DFT results

Y$_2$MgSe$_4$ spinel was studied in r2SCAN meta-GGA, where its r2SCAN gap without SOC equals 1.79 eV. Within r2SCAN meta-GGA, C7H6N6O2 in P-1 is found to have a r2SCAN gap without SOC of 2.10 eV. tetragonal CsTlI₂ in P4/mmm was studied in r2SCAN meta-GGA, where its r2SCAN gap without SOC equals 3.02 eV. Within r2SCAN meta-GGA, triclinic C$_{18}$H$_{15}$Cl$_3$N$_2$Zn in P$\bar{1}$ is found to have a r2SCAN gap without SOC of 2.51 eV. La2Sb2O7 in P1 was studied in r2SCAN meta-GGA, where its r2SCAN gap without SOC equals 2.32 eV. Within r2SCAN meta-GGA, monoclinic KNaIn$_2$Br$_4$ in P2/m is found to have a r2SCAN gap without SOC of 2.54 eV. Within r2SCAN meta-GGA, rhombohedral Rb$_3$K$_4$NaBr$_8$ in R$\bar{3}$m is found to have a r2SCAN gap without SOC of 4.93 eV. Within r2SCAN meta-GGA, AgBi2InS5 in Cmc21 is found to have a r2SCAN gap without SOC of 1.31 eV. trigonal TlInSnCl$_6$ in P312 was studied in r2SCAN meta-GGA, where its r2SCAN gap without SOC equals 2.84 eV. Within r2SCAN meta-GGA, LaAgTe2 in P-421m is found to have a r2SCAN gap without SOC of 1.30 eV. Within r2SCAN meta-GGA, monoclinic AgAsS$_2$ in Cc is found to have a r2SCAN gap without SOC of 1.37 eV. In experiments on AgAsS2 (phase not stated), the band gap is 2.08 eV (295 K, indirect, polarization perpendicular to crystal axis, indirect absorption edge). Within r2SCAN meta-GGA, monoclinic C$_3$H$_6$BrLiN$_2$ in P2$_1$/c is found to have a r2SCAN gap without SOC of 4.82 eV.